Computed values

lanthanum aluminium oxide (LaAlO$_3$) [#11] was studied in PBEsol, where its cell volume (Z = 2) equals 138.8 Å³. Mg$_3$Ru$_2$In$_5$ [#4] was studied in r2SCAN, where its cell volume (Z = 2) equals 476.8 Å³ and its volume per atom equals 23.84 Å³. SrAgAs [#187] was studied in PET-OMAD-S (machine-learned potential), where its unit cell volume equals 73.54 Å³ and its number of formula units Z equals 1. Ca$_2$Zn$_2$Al [#71] was studied in HSE06, where its cell volume V equals 236.5 Å³ and its number of formula units Z equals 2. Cu2HgPbSeTe3 [Cm] was studied in PBEsol, where its conventional cell volume equals 461.7 Å³, its number of atoms in the cell equals 16 and its volume per atom equals 28.86 Å³. Within HSE06, Ta$_2$NbW$_5$ [#115] is found to have a unit cell volume (8 atoms) of 131.4 Å³ and a volume per atom of 16.43 Å³. Within PBEsol, CsTlNiSe$_2$ [#44] is found to have a cell volume V (Z = 2) of 276.4 Å³. Ir$_2$Mo$_2$Si$_3$Ge [#99] was studied in BEEF-vdW, where its cell volume (8 atoms) equals 112.9 Å³ and its volume per atom equals 14.11 Å³. Within AM05, Ba$_4$BiSb [#107] is found to have a conventional cell volume (12 atoms) of 508.8 Å³ and a volume per atom of 42.40 Å³. Within PBEsol, NpSi$_3$ [#123] is found to have a cell volume V of 61.98 Å³, a number of atoms in the cell of 4 and a volume per atom of 15.49 Å³. Within PET-OMAD-S+D3(BJ) (machine-learned potential), copper silver sulfide (AgCuS) [#62] (remark: doubtful: it relaxed to a cell whose proportions differ from the given one's by over 8%) is found to have a cell volume V of 187.4 Å³ and a number of atoms in the cell of 12. Au$_4$Ga$_2$Sn$_4$BiSb [#111] was studied in PET-OMat-S (machine-learned potential), where its unit cell volume (12 atoms) equals 303.2 Å³ and its volume per atom equals 25.26 Å³. RbLiZnF$_6$ [#149] was studied in LDA+U, where its volume of the unit cell equals 122.7 Å³ and its number of atoms in the cell equals 9. Within HSE06, MgV2S4 [Pnnm] is found to have a unit-cell volume (14 atoms) of 225.7 Å³. Within RPBE, γ-titanium monoaluminide is found to have a unit cell volume (2 atoms) of 33.17 Å³. ScOsGe [#189] was studied in PBEsol, where its unit-cell volume (Z = 3) equals 142.1 Å³. Within r2SCAN, V$_2$CP MAX phase is found to have a unit cell volume (8 atoms) of 88.16 Å³. Within r2SCAN, ZrSSe [#62] is found to have a conventional cell volume (Z = 4) of 262.8 Å³. GeSiC$_2$ [#160] was studied in PBEsol, where its unit cell volume (hexagonal axes, 12 atoms) equals 133.1 Å³. BaMn(PO$_4$)$_2$ [#147] was studied in r2SCAN+U, where its volume of the conventional unit cell (12 atoms) equals 152.2 Å³ and its volume per atom equals 12.68 Å³. MgZn2-type CaLi$_2$ was studied in r2SCAN, where its unit cell volume equals 341.4 Å³, its number of atoms in the cell equals 12 and its volume per atom equals 28.45 Å³. Within r2SCAN, GeSi$_3$O$_8$ [#42] is found to have a cell volume (48 atoms) of 879.4 Å³. Within r2SCAN, La$_{10}$Sn$_6$ICl [#162] is found to have a unit cell volume of 578.6 Å³ and a number of formula units Z of 1. Within SCAN, nickel monoboride (NiB) [#62] is found to have a unit cell volume of 62.90 Å³ and a number of formula units Z of 4. CaNdAlO$_4$ [#129] was studied in r2SCAN+rVV10, where its unit cell volume equals 164.4 Å³ and its number of atoms in the cell equals 14. Li$_3$Ba$_5$Ag$_2$Te$_5$F$_5$ [#81] was studied in HSE06, where its conventional cell volume (40 atoms) equals 998.0 Å³. Within MACE-MPA-0 (machine-learned potential), Zr$_2$Ti$_2$Al$_3$ [#65] is found to have a cell volume V (Z = 2) of 255.7 Å³. Li$_2$ZnSi [#194] was studied in PBEsol, where its volume of the conventional unit cell equals 122.3 Å³ and its number of formula units Z equals 2. Mg$_2$ZnBi$_2$ [#156] was studied in PBEsol, where its unit cell volume (Z = 1) equals 130.7 Å³. Within r2SCAN, TiCr [#11] is found to have a cell volume (Z = 4) of 118.9 Å³. Within PBEsol, Na$_2$In$_4$I$_3$Cl$_3$ [#5] is found to have a unit cell volume (24 atoms) of 740.1 Å³. Within SevenNet-0 (machine-learned potential), ZrSn$_2$SiO$_8$ [#156] is found to have a volume of the unit cell (12 atoms) of 317.7 Å³.